Computed values

PBE+U gives VMn3RbO9 in P-6c2, #188 a unit cell volume (28 atoms) of 457.2 Å³. DFT-r2SCAN predicts that Ga4GeSb2Te in I-4 has a unit cell volume (Z = 2) of 442.9 Å³. DFT-HSE06 gives KAlS2 in R-3m a unit cell volume (hexagonal axes, Z = 3) of 245.1 Å³. DFT-PBE gives NaGe2N3 in Cmc2_1, #36 a unit cell volume (24 atoms) of 302.4 Å³ and a volume per atom of 12.60 Å³.